Formula; Space group; Case; Theory; Remark; Formation enthalpy [eV per atom]; expt.
Zr-Ru-Ga compound ZrRu4Ga3; R-3m; -; r²SCAN; -; -0.49; -
mercury chloride HgCl2; Pnma; -; revPBE; it relaxed far from the starting structure; -0.60; formation enthalpy -230.1 kJ/mol (orthorhombic, 298 K)
Sr-Ag-In-Al compound Sr2AgIn4Al3; P-4m2; -; r²SCAN; -; -0.33; -
Nb3Mn; Cmmm; -; PET-OMat-S (machine-learned potential); -; 0.04; -
niobium molybdenum chromium nitride NbMo2CrN4; P3m1; P3m1 atomic arrangement with 4% mixed pairs; SevenNet-0 (machine-learned potential); -; -0.54; -
RbCrF6; R-3; -; r2SCAN+U; -; -2.62; -
strontium indium molybdenum fluoride SrInMoF6; P-31c; -; r2SCAN+U; -; -2.99; -
Ni-Sn compound Ni3Sn4; C2/m; -; HSEsol; -; -0.32; formation enthalpy -168 kJ/mol (298 K)
lutetium scandium oxide LuScO3; Pnma; -; r²SCAN; -; -3.82; -
Co4O12Si3; I-42d; -; r²SCAN; -; -1.98; -
Y-Ru-Ga compound Y2RuGa; P4/mmm; -; r²SCAN; -; -0.49; -
barium gold arsenide Ba3Au2As4; C2/m; -; r2SCAN+rVV10; -; -1.00; -